r2SCAN+rVV10 predicts that C₆H₈Br₂Cl₄N₄Pd (C2/c) has an electron mass (along b) of 1.1 m_e.

DFT (r2SCAN) predicts that vanadium at the titanium position in Ti₂HfBa₃O₉ (P-3m1) (1/4 substitution) (remark: doubtful: the cell's symmetry or starting geometry may have kept it from a lower structure) has a mean distance from the doped site to its 6 nearest neighbours of 1.969 Å.

DFT (LDA) gives Ga₂Ti₆C (P-62m) a formation energy of -0.49 eV per atom.

BEEF-vdW gives In6Bi2SbSe3 (C2/m) a formation energy of -0.19 eV per atom.

r2SCAN+SOC gives conduction-band electrons in Pt₄Ti₂ZrSb₄ (I-42m) (remark: The undoped crystal's own electrons and holes change the coefficient by 10 μV/K or more up to 10¹⁹ per cm³ at 900 K, and the second set's often at heavier doping and lower temperature too. Those values hang on the gap, and on giving electrons and holes the same relaxation time. HSE06 gives these bands a gap of 1.40 eV) a Seebeck coefficient at 900 K (doping 1e+18 per cm³) of -242 μV/K, a Seebeck coefficient at 900 K (doping 1e+19 per cm³) of -502 μV/K, a Seebeck coefficient at 900 K (doping 1e+20 per cm³) of -327 μV/K and a Seebeck coefficient at 900 K (doping 1e+21 per cm³) of -158 μV/K.

DFT (r2SCAN) gives Al₂ZnSe₃S (P1) (at a temperature of 300 K) a lattice thermal conductivity of 11 W/(m K), an isotopically pure lattice thermal conductivity of 11 W/(m K), a lattice thermal conductivity in 100 nm grains of 4.5 W/(m K), a lattice thermal diffusivity of 6.7 mm²/s, an isochoric heat capacity of 1.59 MJ/(m³ K) and a heat capacity weighted anharmonic linewidth percent of frequency of 0.91.

r2SCAN+U, scaled to measurement predicts that Zn₅SbO₇F (Pmn2₁) has an energy of Mn²⁺'s emission from r2SCAN+U of 2.53 eV.

DFT (r2SCAN) gives W₄HgS₈ (Amm2) a bulk modulus of 27 GPa.

r2SCAN+rVV10 gives SnPb₂S₂Cl₂ (C2/m) a hole density of states mass of 1.9 m_e, an effective density of valence states at 300 K of 6.8e+19 per cm³ and a distance to the next valence band of 1.08 eV.

hybrid DFT (HSE06) predicts that cobalt at the yttrium position (Co_Y) in Y₂C₃O₉ (I2₁3) (remark: further charges may be stable) has a transition level above valence band (-1/-2) of 6.76 eV and a transition level below conduction band (-1/-2) of 0.97 eV.

DFT (r2SCAN) gives Al6PAs5 (C222) (-0.75% biaxial strain in the (001) plane) a lowest optical phonon at the zone centre (negative if imaginary) of 99.86 cm⁻¹, a mean lattice thermal conductivity at 300 K of 56.70 W/(m K) and a mean lattice thermal conductivity at 300 K with a single isotope of each element of 56.70 W/(m K).

DFT (PBEsol) gives ZnCoNbSc (P4mm) a volume of 15.4 Å³ per atom.

r2SCAN+U gives MnPb₂TeO₆ (Fm-3m) a volume of 13.3 Å³ per atom.

r2SCAN+SOC predicts that Tl3In2Cl2Br3 (Cm) has a calculated band gap of 2.00 eV.

HISS predicts that a Sn₃AuSb(0 0 1) slab (P2₁/c) (film thickness 12.0 Å) has a density of states within about 0.2 eV of the Fermi level of 0.353 states/eV per atom.

DFT (r2SCAN) gives TlAuAg₂Mg₂Sc₂ (P-4m2) a field gradient Vzz (Sc) of -0.81 ×10²¹ V/m², a field gradient's asymmetry (Sc) of 0.57, a quadrupole coupling size (Sc) of 4.30 MHz, a highest NQR line (Sc) of 0.891 MHz and a field gradient Vzz (Mg) of -0.31 ×10²¹ V/m².

DFT (r2SCAN) gives SnGa₉Y₂ (P4/mmm) a reflectance (450 nm) of 79 %, a reflectance (550 nm) of 81 %, a reflectance (633 nm) of 81 % and a reflectance (650 nm) of 81 %.

MACE-MPA-0 (machine-learned potential) predicts that Rh₂VMn (P4/mmm) ((3+3) SL) (remark: not the ground state) has a formation energy of -0.26 eV per atom.

DFT (PBEsol) gives PNSe (P3₂) a formation energy of 0.01 eV per atom.

DFT (r2SCAN) gives PbZrO3 (Imma) a formation energy of -2.70 eV per atom.

r2SCAN shifted to the HSE06 gap predicts that RhSi₃P₃ (P1) has a calculated onset above band gap of 0.32 eV, an onset of direct absorption at 10 per μm of 1.94 eV, a direct absorption at 589 nm of 24 per μm and an efficiency of an ideal solar cell 0.5 μm thick by direct absorption of 23.2 %.

DFT (PBEsol) predicts that SiGe (P3m1) has a volume of 21.2 Å³ per atom.

DFT (r2SCAN) gives Ru₃NbTa₂ (P4/mmm) a formation energy of -0.34 eV per atom.

r2SCAN+U predicts that ULi₅O₅ (C2/m) has a mean electron effective mass of 4.80 electron masses.